Crystal	Space group	Functional	Remark	Result
CaMgYZn	F-43m	r²SCAN+SOC	-	volume of the unit cell 414.5 Å³; number of formula units Z 4
InSc3N4	P-6m2	r2SCAN meta-GGA	-	volume of the conventional unit cell 109.8 Å³; number of atoms in the cell 8; volume per atom 13.72 Å³
FeVO4 (ferric vanadate)	Cmmm	SevenNet-0 (machine-learned potential)	-	volume of the conventional unit cell (Z = 2) 126.1 Å³
TlBiSe2 (thallium bismuth selenide)	R-3m	r²SCAN+rVV10	-	unit cell volume (hexagonal axes, 24 atoms) 712.3 Å³
Mg2Fe2O5	P21/c	r²SCAN+U	-	cell volume V (Z = 2) 176.2 Å³
Ag3Cu3Sn2	Pm	MACE-MPA-0 (machine-learned potential)	-	cell volume V 135.5 Å³; number of formula units Z 1
Cd6S5Se	C222	AM05	-	cell volume (24 atoms) 617.4 Å³
orthorhombic gadolinium chromite	-	GGA-PBE	-	unit-cell volume (20 atoms) 226.4 Å³
Cd5HgS4Se2	P-3m1	r²SCAN+SOC	-	volume of the conventional unit cell 255.3 Å³; number of atoms in the cell 12
wolframite nickel(II) tungstate	-	rev-vdW-DF2	-	unit cell volume 127.2 Å³; number of formula units Z 2
Sr2HfRuO6	C2/m	SevenNet-l3i5 (machine-learned potential)	-	cell volume 264.5 Å³; number of atoms in the cell 20
CdHg3Te4	P-43m	MACE-MPA-0 (machine-learned potential)	-	unit cell volume (8 atoms) 295.6 Å³; volume per atom 36.95 Å³
Mn2RhGe	F-43m	r2SCAN meta-GGA	-	unit cell volume (16 atoms) 223.7 Å³; volume per atom 13.98 Å³
TaNbVN3	P3m1	WC	-	cell volume 59.97 Å³; number of formula units Z 1
InAl3P3As	R3m	GGA-PBEsol	-	unit cell volume (hexagonal axes) 533.1 Å³; number of atoms in the cell 24
NaLiTa2Se4	P-3m1	r2SCAN meta-GGA	-	unit-cell volume 152.6 Å³; number of atoms in the cell 8; volume per atom 19.08 Å³
Na6NAs	P-6m2	GGA-PBE	-	unit-cell volume (Z = 1) 172.5 Å³; volume per atom 21.56 Å³
Na4SrP2	R-3m	optB88-vdW	-	unit-cell volume (hexagonal axes, 21 atoms) 497.8 Å³; volume per atom 23.70 Å³
CuAu-ordered AlGaAs2	P-4m2	GGA-PBE	-	unit cell volume (4 atoms) 96.25 Å³
Y3Pt2In3	P-62m	r2SCAN meta-GGA	-	unit-cell volume 186.4 Å³; number of formula units Z 1
orthorhombic lithium tetrahydroborate	-	RPBE	it relaxed far from the starting structure	conventional cell volume (Z = 4) 235.4 Å³; volume per atom 9.810 Å³
MnPtSb	F-43m	GGA-PBE	-	unit cell volume (12 atoms) 241.6 Å³; volume per atom 20.13 Å³
Hf4N2AsS	P-6m2	r2SCAN meta-GGA	-	cell volume V (8 atoms) 117.4 Å³; volume per atom 14.68 Å³
Sr3Nb2O8	R-3m	PET-MAD-S 1.6 (machine-learned potential)	-	volume of the conventional unit cell (hexagonal axes, 39 atoms) 609.3 Å³